First-principles data

Task: estimate the HSE result for F on the Te site (FTe) in LaCuTeS [P21/c].
Answer: charge-state transition level (0/+) referenced to the VBM 1.05 eV and charge-state transition level (0/+) under the CBM 0.01 eV

Q: What does r²SCAN give for ScFeRu [Imma]?
A: The volume-normalized absorption cross section of a small nanosphere in water (400–700 nm) is 13 μm²/μm³ and the volume-normalized absorption cross section of a small nanosphere in water (700–1350 nm) is 3.5 μm²/μm³.

Task: estimate the r2SCAN+rVV10 result for C24H20Cl2O2 [P-1].
Answer: distance between the nearest carbon and hydrogen atoms 1.08 Å, distance between the nearest carbon and oxygen atoms 1.22 Å, minimum C–C interatomic distance 1.38 Å and distance between the nearest carbon and chlorine atoms 1.73 Å

Q: What does HSE give for interstitial Si (Si_i) diffusion in GeO2 [P42/mnm] (rutile, net charge +4)?
A: The migration barrier along [0 0 1] is 0.90 eV.

Task: estimate the r²SCAN result for Rb3AcPu2O9 [P-3m1].
Answer: distance between the nearest plutonium and oxygen atoms 2.01 Å, distance between the nearest actinium and oxygen atoms 2.46 Å and distance between the nearest rubidium and oxygen atoms 3.07 Å

Q: What does r2SCAN+rVV10 give for CrTaS4 [P2/m]?
A: The single-crystal elastic constant C46 is -0.5 GPa.

Q: What does PET-MAD-S 1.6 (machine-learned potential) give for BaLuPd2Ga2 [P-3m1]?
A: The wavenumber of the lowest-lying optical phonon at the Brillouin zone centre (negative if imaginary) is 54.36 cm-1.

Task: estimate the r²SCAN result for TbPdSn [Pnma].
Answer: unscreened plasma frequency 3.8 eV, root-mean-square Fermi velocity 0.52 ×10⁶ m/s, sum of the spin-up and spin-down DOS at the Fermi energy 0.44 per eV per atom, dimensionless electron–phonon coupling (EPC) strength λ 0.47, transport EPC parameter 0.49 and energy below which phonons contribute 50% of the transport coupling constant λtr 9.4 meV

Task: estimate the r²SCAN result for La2UN4 [Pbam].
Answer: calculated Eg (direct) 1.77 eV and calculated Eg (with SOC) 1.18 eV

Q: What does r2SCAN+rVV10 with HSE06 band edges give for Mg on the Ga site (MgGa) in GaPoBr [P21/c] (remark: further charges may be stable)?
A: The PL band width W(300 K) for electron capture by the 0 state is 0.41 eV.

Task: estimate the r2SCAN with HSE06 band edges result for Ba on the Sc site (BaSc) in Ba2ScO3F [I4mm] (remark: further charges may be stable).
Answer: charge-state transition level (-/0) referenced to the VBM 1.35 eV and charge-state transition level (-/0) under the CBM 3.69 eV

Q: What does r2SCAN+rVV10 give for a (102) slab of Ba2ErCl7 [P21/c] (terminated by 2 Cl over Cl) (remark: 4f levels left out)?
A: The occupied surface-state energy relative to the VBM is 0.16 eV and the isotropic part of the surface stress tensor (positive for tension) is 0.6 N/m.